Calculated properties

According to r²SCAN, tetragonal AlSr2O3F (P4/nmm) has a highest phonon frequency of 743 cm-1, a highest longitudinal phonon frequency at gamma of 743 cm-1, a mean phonon frequency of 319 cm-1, a Debye temperature of the mean phonon frequency of 613 K, a widest phonon gap of 0 cm-1 and a zero point energy of 59.4 meV/atom.

In the lab, CsCl (Pm-3m) shows a zone-centre LO phonon of 160 cm⁻¹ (CsCl type) and a Debye temperature of 175 K. According to r2SCAN+rVV10, alpha-CsCl (Pm-3m) has a highest phonon frequency of 166 cm-1, a highest longitudinal phonon frequency at gamma of 166 cm-1, a mean phonon frequency of 89 cm-1, a Debye temperature of the mean phonon frequency of 170 K, a widest phonon gap of 7 cm-1 and a zero point energy of 16.5 meV/atom.

At the r²SCAN level, HoCuIn (P-62m) shows a highest phonon frequency of 201 cm-1, a mean phonon frequency of 115 cm-1, a Debye temperature of the mean phonon frequency of 221 K, a widest phonon gap of 9 cm-1, a zero point energy of 21.4 meV/atom and an isochoric specific heat at 298 K of 0.212 J/(g K).

At the r²SCAN level, rhombohedral ZrBi6O12 (R-3) (remark: has imaginary modes; may be too low, without LO-TO splitting) shows a highest phonon frequency of 672 cm-1.

At the r²SCAN level, monoclinic HgHo2O4 (C2/m) shows a highest phonon frequency of 723 cm-1, a highest longitudinal phonon frequency at gamma of 723 cm-1, a mean phonon frequency of 290 cm-1, a Debye temperature of the mean phonon frequency of 557 K, a widest phonon gap of 11 cm-1 and a zero point energy of 54.0 meV/atom.

At the r²SCAN level, L12 ZnPt3 (Pm-3m) shows a highest phonon frequency of 216 cm-1, a mean phonon frequency of 122 cm-1, a Debye temperature of the mean phonon frequency of 234 K, a widest phonon gap of 0 cm-1, a zero point energy of 22.7 meV/atom and an isochoric specific heat at 298 K of 0.148 J/(g K).

At the r²SCAN level, hexagonal AlNb3C2 (P63/mmc) shows a highest phonon frequency of 658 cm-1, a mean phonon frequency of 348 cm-1, a Debye temperature of the mean phonon frequency of 668 K, a widest phonon gap of 210 cm-1, a zero point energy of 64.7 meV/atom and an isochoric specific heat at 298 K of 0.352 J/(g K).

According to r²SCAN, tetragonal Cu2CaSi2 (I4/mmm) has a highest phonon frequency of 408 cm-1, a mean phonon frequency of 213 cm-1, a Debye temperature of the mean phonon frequency of 410 K, a widest phonon gap of 75 cm-1, a zero point energy of 39.7 meV/atom and an isochoric specific heat at 298 K of 0.505 J/(g K).

At the r²SCAN level, tetragonal Eu2SiO3Cl2 (I4/m) shows a highest phonon frequency of 1062 cm-1, a highest longitudinal phonon frequency at gamma of 1062 cm-1, a mean phonon frequency of 313 cm-1, a Debye temperature of the mean phonon frequency of 601 K, a widest phonon gap of 159 cm-1 and a zero point energy of 58.2 meV/atom.

At the r2SCAN+U level, FeInF6 (R-3) shows a highest phonon frequency of 631 cm-1, a highest longitudinal phonon frequency at gamma of 631 cm-1, a mean phonon frequency of 279 cm-1, a Debye temperature of the mean phonon frequency of 535 K, a widest phonon gap of 41 cm-1 and a zero point energy of 51.9 meV/atom.

At the r²SCAN level, cubic GeSi64 (P-43m) shows a highest phonon frequency of 504 cm-1, a mean phonon frequency of 323 cm-1, a Debye temperature of the mean phonon frequency of 619 K, a widest phonon gap of 0 cm-1, a zero point energy of 60.0 meV/atom and an isochoric specific heat at 298 K of 0.696 J/(g K).

According to r²SCAN, rhombohedral Sn2Na4Si3O12 (R-3c) has a highest phonon frequency of 1122 cm-1, a highest longitudinal phonon frequency at gamma of 1122 cm-1, a mean phonon frequency of 409 cm-1, a Debye temperature of the mean phonon frequency of 785 K, a widest phonon gap of 263 cm-1 and a zero point energy of 76.1 meV/atom.

At the r2SCAN+rVV10 level, CuPt3O8 (R-3m) (remark: may be too low, without LO-TO splitting) shows a highest phonon frequency of 632 cm-1.

According to r2SCAN+U, Sr2La3CoFe4O15 (R3m) (remark: has imaginary modes; may be too low, without LO-TO splitting) has a highest phonon frequency of 737 cm-1.

According to r²SCAN, Sc5Sb4S (I4/mmm) has a highest phonon frequency of 301 cm-1, a mean phonon frequency of 157 cm-1, a Debye temperature of the mean phonon frequency of 301 K, a widest phonon gap of 12 cm-1, a zero point energy of 29.2 meV/atom and an isochoric specific heat at 298 K of 0.317 J/(g K).

At the r2SCAN+rVV10 level, tetragonal ZnCdTe2 (P-4m2) shows a highest phonon frequency of 191 cm-1, a highest longitudinal phonon frequency at gamma of 191 cm-1, a mean phonon frequency of 114 cm-1, a Debye temperature of the mean phonon frequency of 218 K, a widest phonon gap of 0 cm-1 and a zero point energy of 21.2 meV/atom.

At the r²SCAN level, CaSO4 (P6222) shows a highest phonon frequency of 1231 cm-1, a highest longitudinal phonon frequency at gamma of 1231 cm-1, a mean phonon frequency of 488 cm-1, a Debye temperature of the mean phonon frequency of 937 K, a widest phonon gap of 337 cm-1 and a zero point energy of 90.8 meV/atom.

According to r²SCAN, L12 Rh3V has a highest phonon frequency of 286 cm-1, a mean phonon frequency of 178 cm-1, a Debye temperature of the mean phonon frequency of 342 K, a widest phonon gap of 0 cm-1, a zero point energy of 33.1 meV/atom and an isochoric specific heat at 298 K of 0.260 J/(g K).

According to r2SCAN+rVV10, CsK4I5 (Immm) has a highest phonon frequency of 140 cm-1, a highest longitudinal phonon frequency at gamma of 140 cm-1, a mean phonon frequency of 73 cm-1, a Debye temperature of the mean phonon frequency of 139 K, a widest phonon gap of 0 cm-1 and a zero point energy of 13.5 meV/atom.

At the r²SCAN level, monoclinic AuK2PO4 (P21/m) shows a highest phonon frequency of 1179 cm-1, a highest longitudinal phonon frequency at gamma of 1178 cm-1, a mean phonon frequency of 363 cm-1, a Debye temperature of the mean phonon frequency of 696 K, a widest phonon gap of 242 cm-1 and a zero point energy of 67.5 meV/atom.

According to r2SCAN+rVV10, tetragonal zinc bromide (I41/acd) has a highest phonon frequency of 243 cm-1, a highest longitudinal phonon frequency at gamma of 243 cm-1, a mean phonon frequency of 125 cm-1, a Debye temperature of the mean phonon frequency of 239 K, a widest phonon gap of 59 cm-1 and a zero point energy of 23.2 meV/atom.

According to r²SCAN, hexagonal Al6B5O15F3 (P63/m) has a highest phonon frequency of 1464 cm-1, a mean phonon frequency of 591 cm-1, a Debye temperature of the mean phonon frequency of 1135 K, a widest phonon gap of 160 cm-1, a zero point energy of 110.0 meV/atom and an isochoric specific heat at 298 K of 0.808 J/(g K).

At the r²SCAN level, Bi2O2(SeO4) (Ccce) shows a highest phonon frequency of 924 cm-1, a highest longitudinal phonon frequency at gamma of 924 cm-1, a mean phonon frequency of 323 cm-1, a Debye temperature of the mean phonon frequency of 620 K, a widest phonon gap of 279 cm-1 and a zero point energy of 60.1 meV/atom.

At the r2SCAN+rVV10 level, cubic AuSr2Sb (Fm-3m) shows a highest phonon frequency of 155 cm-1, a highest longitudinal phonon frequency at gamma of 146 cm-1, a mean phonon frequency of 83 cm-1, a Debye temperature of the mean phonon frequency of 160 K, a widest phonon gap of 8 cm-1 and a zero point energy of 15.5 meV/atom.

At the r²SCAN level, orthorhombic barium monogermanide (Cmcm) shows a highest phonon frequency of 187 cm-1, a mean phonon frequency of 100 cm-1, a Debye temperature of the mean phonon frequency of 192 K, a widest phonon gap of 33 cm-1, a zero point energy of 18.6 meV/atom and an isochoric specific heat at 298 K of 0.232 J/(g K).

According to r2SCAN+U, mikasaite (ferric sulfate) has a highest phonon frequency of 1269 cm-1, a highest longitudinal phonon frequency at gamma of 1263 cm-1, a mean phonon frequency of 512 cm-1, a Debye temperature of the mean phonon frequency of 982 K, a widest phonon gap of 387 cm-1 and a zero point energy of 95.2 meV/atom.

At the r2SCAN+rVV10 level, tetragonal Ca2KCsSb2 (P4mm) shows a highest phonon frequency of 234 cm-1, a highest longitudinal phonon frequency at gamma of 204 cm-1, a mean phonon frequency of 105 cm-1, a Debye temperature of the mean phonon frequency of 202 K, a widest phonon gap of 15 cm-1 and a zero point energy of 19.6 meV/atom.

At the r²SCAN level, cubic Sn2Ca6NF (Fm-3m) shows a highest phonon frequency of 463 cm-1, a highest longitudinal phonon frequency at gamma of 452 cm-1, a mean phonon frequency of 185 cm-1, a Debye temperature of the mean phonon frequency of 354 K, a widest phonon gap of 95 cm-1 and a zero point energy of 34.4 meV/atom.

At the r²SCAN level, hexagonal AgMgY (P-62m) shows a highest phonon frequency of 259 cm-1, a mean phonon frequency of 135 cm-1, a Debye temperature of the mean phonon frequency of 259 K, a widest phonon gap of 54 cm-1, a zero point energy of 25.1 meV/atom and an isochoric specific heat at 298 K of 0.325 J/(g K).